DFT results

| Crystal | Symmetry | Functional | Result |
|---|---|---|---|
| Ba1 Ge1 Ra1 | F-43m | r²SCAN | volume of the unit cell (12 atoms) 538.6 Å³ |
| C1 Si3 | Pm | SevenNet-l3i5 (machine-learned potential) | volume of the unit cell 183.2 Å³; number of atoms in the cell 12; volume per atom 15.27 Å³ |
| AgTi2S4 | C2/m | r²SCAN | volume of the unit cell (Z = 2) 267.3 Å³; volume per atom 19.09 Å³ |
| GeSSe | P3m1 | rev-vdW-DF2 | volume of the unit cell 64.96 Å³; number of atoms in the cell 3 |
| Co3 O6 Rh1 | R3 | r²SCAN | volume of the unit cell (hexagonal axes, Z = 3) 268.5 Å³ |
| Al1 Fe1 Mn2 Ta2 | Cmcm | PET-OMat-S (machine-learned potential) | volume of the unit cell 327.2 Å³; number of formula units Z 4; volume per atom 13.63 Å³ |
| Ag1 O5 Ru1 Ta1 | P3 | r²SCAN | volume of the unit cell 299.8 Å³; number of atoms in the cell 24; volume per atom 12.49 Å³ |
| La1 Mn4 Si4 Y1 | Cmmm | PET-OMat-S (machine-learned potential) | volume of the unit cell 326.9 Å³; number of formula units Z 2; volume per atom 16.35 Å³ |
| Cu1 Hf1 K1 Se3 | P2_1/m | r²SCAN | volume of the unit cell 303.1 Å³; number of atoms in the cell 12; volume per atom 25.26 Å³ |
| La3CdHg2 | P-3m1 | GGA-PBEsol | volume of the unit cell (6 atoms) 170.5 Å³ |
| Ba1 Pb1 S1 Se1 | R3m | r²SCAN | volume of the unit cell (hexagonal axes) 376.8 Å³; number of atoms in the cell 12; volume per atom 31.40 Å³ |
| Au1 Ir1 Se2 | R-3m | r²SCAN | volume of the unit cell (hexagonal axes, 12 atoms) 267.6 Å³; volume per atom 22.30 Å³ |